DFT results

We ran r²SCAN on Sc₄RuAl (#216) and found that its CIE L* is 80, its CIELAB a* (+ red, − green) is -2, its colour coordinate b* is 1 and its CIE 1976 a,b chroma is 2.
When BaAgIn2 (Cmcm) is calculated with r²SCAN, the CIE L* is 78, the CIELAB a* (+ red, − green) is -2, the colour coordinate b* is -1 and the CIE 1976 a,b chroma is 2.
We ran r²SCAN on Zr7Ta (Fm-3m) and found that its CIE L* is 79, its CIELAB a* (+ red, − green) is 3, its colour coordinate b* is 3 and its CIE 1976 a,b chroma is 4.
When SrCu₄In₂ (#140) is calculated with r²SCAN, the CIE L* is 78, the CIELAB a* (+ red, − green) is -4, the colour coordinate b* is 0.00 and the CIE 1976 a,b chroma is 4.
We ran r²SCAN on CuAgZnGa (P4mm) and found that its CIE L* is 91, its CIELAB a* (+ red, − green) is 0.00, its colour coordinate b* is 0.00 and its CIE 1976 a,b chroma is 0.00.
We ran r²SCAN on CaYPd₂In₄ (#38) and found that its CIE L* is 78, its CIELAB a* (+ red, − green) is 1, its colour coordinate b* is 0.00 and its CIE 1976 a,b chroma is 1.
We ran r²SCAN on Pt₂Cu₂Au₃ (#2) and found that its CIE L* is 82, its CIELAB a* (+ red, − green) is 1, its colour coordinate b* is 4 and its CIE 1976 a,b chroma is 4.
We ran r²SCAN on BaAu₄In₂Ga (#166) and found that its CIE L* is 87, its CIELAB a* (+ red, − green) is -4, its colour coordinate b* is 1 and its CIE 1976 a,b chroma is 4.
We ran r²SCAN on Zr2BeAs (P21/m) and found that its CIE L* is 72, its CIELAB a* (+ red, − green) is 1, its colour coordinate b* is 2 and its CIE 1976 a,b chroma is 2.
When ScAu₆Zn₆ (#71) is calculated with r²SCAN, the CIE L* is 85, the CIELAB a* (+ red, − green) is 2, the colour coordinate b* is 5 and the CIE 1976 a,b chroma is 5.
When La₂Ni₅Ir₅ (#47) is calculated with r²SCAN, the CIE L* is 85, the CIELAB a* (+ red, − green) is 0.00, the colour coordinate b* is 2 and the CIE 1976 a,b chroma is 2.
We ran r²SCAN on SrPdZn₁₁ (#12) and found that its CIE L* is 87, its CIELAB a* (+ red, − green) is 1, its colour coordinate b* is 1 and its CIE 1976 a,b chroma is 1.
We ran r²SCAN on Ce2Ni3BeSi4 (P-4m2) and found that its CIE L* is 74, its CIELAB a* (+ red, − green) is 1, its colour coordinate b* is 4 and its CIE 1976 a,b chroma is 4.
We ran r²SCAN on Sc₆InAs₂Te₃ (#12) and found that its CIE L* is 65, its CIELAB a* (+ red, − green) is 2, its colour coordinate b* is -2 and its CIE 1976 a,b chroma is 3.
We ran r²SCAN on Mg₂InAl (#139) and found that its CIE L* is 93, its CIELAB a* (+ red, − green) is 0.00, its colour coordinate b* is -2 and its CIE 1976 a,b chroma is 2.
We ran r²SCAN+rVV10 on Ba4Se3Br (I4/mmm) and found that its CIE L* is 34, its CIELAB a* (+ red, − green) is -3, its colour coordinate b* is -13 and its CIE 1976 a,b chroma is 13.
We ran r²SCAN on Sc₂ZrIr (#63) and found that its CIE L* is 78, its CIELAB a* (+ red, − green) is -3, its colour coordinate b* is 6 and its CIE 1976 a,b chroma is 7.
We ran r²SCAN on Mg₈IrGa₂ (#12) and found that its CIE L* is 85, its CIELAB a* (+ red, − green) is 1, its colour coordinate b* is -1 and its CIE 1976 a,b chroma is 1.
We ran r²SCAN on NbPd₁₅Zn₄ (#123) and found that its CIE L* is 83, its CIELAB a* (+ red, − green) is -1, its colour coordinate b* is 5 and its CIE 1976 a,b chroma is 5.
When ScZr₂Al (#123) is calculated with r²SCAN, the CIE L* is 82, the CIELAB a* (+ red, − green) is 2, the colour coordinate b* is 5 and the CIE 1976 a,b chroma is 5.
When Sc₂Ga₃Al₃ (#47) is calculated with r²SCAN, the CIE L* is 85, the CIELAB a* (+ red, − green) is -3, the colour coordinate b* is -2 and the CIE 1976 a,b chroma is 3.
We ran r²SCAN on CaIn₄ (#74) and found that its CIE L* is 92, its CIELAB a* (+ red, − green) is 0.00, its colour coordinate b* is 2 and its CIE 1976 a,b chroma is 2.
We ran r²SCAN on ZrPtAl₅ (#123) and found that its CIE L* is 76, its CIELAB a* (+ red, − green) is 2, its colour coordinate b* is 3 and its CIE 1976 a,b chroma is 4.
We ran r²SCAN on RuRhPt (#44) and found that its CIE L* is 91, its CIELAB a* (+ red, − green) is -1, its colour coordinate b* is 2 and its CIE 1976 a,b chroma is 2.